DFT results

Ga6NSb5 (space group Cm) was studied in r2SCAN, where its unit cell volume equals 609.9 Å³ and its number of formula units Z equals 2.
Within EAM (force field), Ti3Al5 (space group Fmm2) (remark: doubtful: it relaxed to a cell whose proportions differ from the given one's by over 8%) is found to have a unit cell volume (Z = 4) of 555.0 Å³.
Y3PdAg2 (space group P-3m1) was studied in PBEsol, where its unit cell volume equals 133.3 Å³, its number of atoms in the cell equals 6 and its volume per atom equals 22.21 Å³.
Within PBE+D3(BJ), TaWS2Se2 (space group P3m1, trigonal) is found to have a unit cell volume of 115.6 Å³ and a number of formula units Z of 1.
Sc8Co2Ru (space group C2/m, monoclinic) was studied in r2SCAN, where its unit cell volume (Z = 2) equals 440.7 Å³.
AgCu2Al (space group F-43m) was studied in LDA, where its unit cell volume equals 209.2 Å³ and its number of formula units Z equals 4.
Within r2SCAN, Tc2C (space group P63/mmc, hexagonal) is found to have a unit cell volume (Z = 2) of 67.62 Å³.
FeTaTe3 (space group P21/m) was studied in rVV10, where its unit cell volume (10 atoms) equals 263.5 Å³.
WMoC (space group Pca21, orthorhombic) was studied in PET-MAD-S 1.6 (machine-learned potential), where its unit cell volume equals 149.2 Å³ and its number of formula units Z equals 4.
Within rSCAN, Sc2TeSe (space group P-6m2, hexagonal) is found to have a unit cell volume of 91.96 Å³ and a number of formula units Z of 1.
Within r2SCAN, La6SbPSe4 (space group C2/m, monoclinic) is found to have a unit cell volume (24 atoms) of 708.2 Å³.
Y3IrGa3 (space group C2/m, monoclinic) was studied in r2SCAN, where its unit cell volume (Z = 4) equals 612.6 Å³.
BiCuSeO (space group P4/nmm, tetragonal) was studied in PBE, where its unit cell volume equals 142.4 Å³ and its number of atoms in the cell equals 8.
C5H3ClN2O2 (space group P1) was studied in rVV10, where its unit cell volume (13 atoms) equals 145.7 Å³ and its volume per atom equals 11.21 Å³.
Within PBEsol, Mo2RhCu (space group Pmmm, orthorhombic) is found to have a unit cell volume of 55.36 Å³ and a number of atoms in the cell of 4.
Li2PtP2O7 (space group Imma, orthorhombic) was studied in PET-OMat-S (machine-learned potential), where its unit cell volume (Z = 4) equals 625.7 Å³ and its volume per atom equals 13.03 Å³.